DFT results

With r2SCAN, we obtain for Zn₂Pt₅Pd₂ (C2/m) a palladium electric field gradient (Vzz) of 1.04 ×10²¹ V/m², a Pd quadrupolar coupling constant CQ (absolute value) of 16.6 MHz, a highest NQR transition frequency for Pd of 4.99 MHz, a zinc electric field gradient (Vzz) of -1.78 ×10²¹ V/m² and a quadrupole asymmetry parameter for zinc of 0.69.
Calculations on Bi₂In₅ (C2/m) with r²SCAN+rVV10 yield a bismuth electric field gradient (Vzz) of 7.03 ×10²¹ V/m², a quadrupole asymmetry parameter for bismuth of 0.18, a Bi quadrupolar coupling constant CQ (absolute value) of 71.7 MHz and a highest NQR transition frequency for Bi of 11.9 MHz.
Calculations on InY₃O₆ (Cmc2₁) (absolute temperature 300 K) with r2SCAN yield a heat-carrier mean free path (median) of 19 nm, a median group speed of heat-conducting phonon modes of 2.7 km/s and a median relaxation time of heat-carrying phonons of 6.6 ps.
Calculations on a F–P defect pair (F_S–P_S) in molybdenite (MoS₂) (P6₃/mmc) with HSE06 (remark: F_S–P_S(-2) has its parts in two layers; at or just beyond a band edge in HSE06) yield a (-/2-) double acceptor level above the valence band of 1.44 eV and a (-/2-) double acceptor level below the conduction band of 0.00 eV.
With r2SCAN, we obtain for Sr2PdSn3 (Cm) a mean ε2 over 800–2500 nm (interband only, no Drude term) of 29.
With r2SCAN, we obtain for Mg₁₂Ba₂Ge₇ (P3̄) a band-gap shift per unit pressure of -1.2 meV/GPa, a computed hydrostatic deformation potential of the gap (dE_g/dlnV) of 0.06 eV, a computed hydrostatic deformation potential of the lowest direct gap (dE/d ln V) of 0.59 eV and an inverse volume compressibility of 50.6 GPa.
Calculations on SnZn₂Mg₆ (Immm) with r2SCAN yield a formation energy from the elements of -0.07 eV/atom.
With r2SCAN, we obtain for In₃Ni₂Mg₂ (C2/m) a stiffness matrix element C46 of 0.8 GPa.